DFT results

## K2NaAlH5 (Pmm2)
r2SCAN results
volume of the unit cell: 533.2 Å³
number of atoms in the cell: 36

## In2Ga17 (R-3m)
r2SCAN results
volume of the unit cell (hexagonal axes): 1108 Å³
number of atoms in the cell: 57

## MgPd4Zn2Ga (P4/mmm)
PBEsol results
remark: doubtful: it relaxed to a cell whose proportions differ from the given one's by over 8%
volume of the unit cell (8 atoms): 113.9 Å³

## TaW7 (Immm)
PBEsol results
volume of the unit cell: 254.2 Å³
number of atoms in the cell: 16